First-principles data

GGA-PBE gives ZnCdSn$_2$O$_6$ in R3, No. 146 a cell volume (hexagonal axes, 30 atoms) of 380.7 Å³.
r2SCAN meta-GGA predicts that Ti6CuGa in P-4m2 has a cell volume of 1262 Å³ and a number of formula units Z of 10.